Simulation summary

According to r2SCAN, Ca5Ir (space group Pnma) has a resistivity times mean free path along worst axis of 31.8 ×10⁻¹⁶ Ω m².

According to r2SCAN+rVV10, CsCuZrSe3 (space group Cmcm) has a band centre from the valence band top (filled shells, Se 4p) of -3.21 eV.

According to r2SCAN+rVV10, C14H18Cl2N2Pd (space group P-1) has an energy above hull of 161 meV/atom, a cohesive energy of 4.66 eV/atom and a density of 1.81 g/cm³.

According to r2SCAN, HfNbGeC (space group P-3m1) has a plasma frequency of 4.27 eV, a rms Fermi velocity of 5.49 ×10⁵ m/s, a resistivity times mean free path of 15.6 ×10⁻¹⁶ Ω m², a lowest plasma frequency of 3.27 eV, a highest plasma frequency of 4.70 eV and a resistivity times mean free path along best axis of 12.8 ×10⁻¹⁶ Ω m².

According to r2SCAN+rVV10+SOC, the (11-20) surface of CaAuAs (space group P-6m2) (6.5 Å film) (remark: doubtful: it includes the strain energy of another functional's geometry) has a surface energy of 1.01 J/m².

According to r2SCAN, La2Ni5Ga3 (space group Ibam) has a volume of 16.7 Å³ per atom.

At the r2SCAN level, La2MgAu4Al3 (space group P-4m2) shows a states at the Fermi level per eV per atom of its element (La 5d) of 1.36, a states at the Fermi level per eV per atom of its element (La 4f) of 0.10, a states at the Fermi level per eV per atom of its element (Au 5d) of 0.11 and a states at the Fermi level per eV per atom of its element (Al 3p) of 0.62.

According to RPBE, the (0 1 0) surface of Mn5RuN2 (space group Cmmm) (slab: large) has an adsorption energy of OH by RPBE of -0.34 eV.

According to r2SCAN, Ba4InNbO8 (space group Cmmm) has a rms displacement at 298 K (Ba, a) of 0.090 Å, a rms displacement at 298 K (Ba, b) of 0.074 Å, a rms displacement at 298 K (Ba, c) of 0.091 Å, a rms displacement at 298 K (In, a) of 0.061 Å, a rms displacement at 298 K (In, b) of 0.067 Å and a rms displacement at 298 K (In, c) of 0.060 Å.

At the r2SCAN+U shifted to the HSE06 gap level, CrNbO4 (space group I41md) shows a refractive index at 589 nm (across c) of 2.36 and a refractive index at 589 nm (along c) of 2.47.

At the r2SCAN level, Mn3Pd12Pt (space group P4/mmm) (remark: metallic, and in good metals electrons carry most of the heat) shows a bulk over shear modulus of 2.84, a longitudinal sound speed of 4.71 km/s, a transverse sound speed of 2.31 km/s, a mean sound speed of 2.59 km/s, a Debye temperature of 314 K and a minimum lattice thermal conductivity of 0.86 W/(m K).

According to HSE06+SOC, holes in MoCoB (space group Pnma) has a Seebeck coefficient at 300 K (doping 1e+18 per cm³) of 1 μV/K, a Seebeck coefficient at 300 K (doping 1e+19 per cm³) of 1 μV/K, a Seebeck coefficient at 300 K (doping 1e+20 per cm³) of 3 μV/K and a Seebeck coefficient at 300 K (doping 1e+21 per cm³) of 14 μV/K.

According to r2SCAN, Sc2ZnB6 (space group Pbam) has an absorption of a small sphere in water (400 to 700 nm) of 17 μm²/μm³ and an absorption of a small sphere in water (700 to 1350 nm) of 6.6 μm²/μm³.

At the HSE06 level, ScZn3AlO6 (space group R3m) shows a calculated smallest direct gap of 3.901 eV and a hole mass (harmonic mean over directions) of 1.177 m_e.

At the r2SCAN level, La6Al2CO (space group Fm-3m) shows a colour CIELAB (L*) of 78, a colour CIELAB (a*) of 5, a colour CIELAB (b*) of 3 and a colour CIELAB (C*) of 6.

At the HSE12s level, Y2ZrN3 (space group P-3m1) (under 16 GPa) (remark: without LO-TO splitting) shows a highest zone-center phonon of 577 cm⁻¹.

At the r2SCAN+U shifted to the HSE06 gap level, Fe2(O2)F5 (space group Imma) shows an electronic permittivity of 7.55, a birefringence at long wavelengths of 2.607, a birefringence at 589 nm of 1.545, an onset of direct absorption at 1 per μm of 0.85 eV and a calculated onset above band gap of 0.00 eV.

At the r2SCAN+rVV10 level, SrAl2Te4 (space group I422) shows an electrons per atom (filled shells, Al 3p) of 1.8, an electrons per atom (filled shells, Te 5s) of 1.7, a band centre from the valence band top (filled shells, Te 5s) of -10.42 eV, an electrons per atom (filled shells, Te 5p) of 4.6 and a band centre from the valence band top (filled shells, Te 5p) of -1.88 eV.

According to r2SCAN+SOC, CsAuI2Br2 (space group P21/c) has a valence spin splitting of 0.00 meV, a valence spin splitting coefficient α of 0.00 eV Å, a conduction spin splitting of 0.00 meV and a conduction spin splitting coefficient α of 0.00 eV Å.

According to r2SCAN, Li4Be3(PO4)3I (space group P-43n) has a bulk over shear modulus of 1.60, a longitudinal sound speed of 6.90 km/s, a transverse sound speed of 4.03 km/s, a mean sound speed of 4.47 km/s, a Debye temperature of 585 K and a minimum lattice thermal conductivity of 1.6 W/(m K).

According to r2SCAN, La4Ir3 (space group I-43d) has a plasma frequency of 2.64 eV, a rms Fermi velocity of 3.09 ×10⁵ m/s and a resistivity times mean free path of 24.9 ×10⁻¹⁶ Ω m².

According to PET-OMat-S (machine-learned potential), cubic CsMnCl3 ((001) plane strained biaxially by -3%) has an energy relative to the unstrained cell of 9.573 meV/atom and a mean in-plane stress, positive in tension of -1.978 GPa.

At the rev-vdW-DF2 level, MgGeIn2O5 (space group P3m1) shows an electron effective mass of 0.23 electron masses.

According to r2SCAN, SnPb2Si13 (space group P-42m) (-1.2% biaxial strain in the (001) plane) has a volume of 22.6 Å³ per atom.

At the HSE06 level, beta-Rb2C2O4 shows a calculated band gap of 4.69 eV.

At the HSE06 level, Ba2GeP2 (space group P21/c) shows a lattice thermal conductivity in its best direction at 300 K by the Boltzmann equation in HSE06 of 1.94 W/(m K).

According to r2SCAN, NpNi4Au (space group F-43m) has an energy above hull of 0.0 meV/atom, a cohesive energy of 4.68 eV/atom, a density of 13.34 g/cm³ and a formation energy with spin-orbit coupling of -0.300 eV/atom.

According to r2SCAN, Cu4ScTe4 (space group I-42m) has a formation energy of -0.41 eV per atom.

According to r2SCAN, CaGe(PO4)2 (space group C2/c) has an energy above hull of 0.0 meV/atom, a cohesive energy of 5.48 eV/atom and a density of 3.63 g/cm³.

According to r2SCAN+rVV10, K4GaBr7 (space group C2) has an electron density of states mass of 1.1 m_e, an effective density of conduction states at 300 K of 2.8e+19 per cm³, a distance to the next conduction band of 1.84 eV, a hole mass of 9.6 m_e, a hole density of states mass of 8.2 m_e and an effective density of valence states at 300 K of 5.9e+20 per cm³.

At the r2SCAN+U level, the (0 1 0) surface of TaVO4 (space group P2/c) (2 O termination above V) shows a filled surface states above valence top of 0.13 eV and a tensile surface stress averaged over directions of 2.6 N/m.

At the r2SCAN level, Li8HfO6 (space group R-3) shows an electron mass (in the ab plane) of 1.7 m_e and an electron mass (along c) of 5.1 m_e.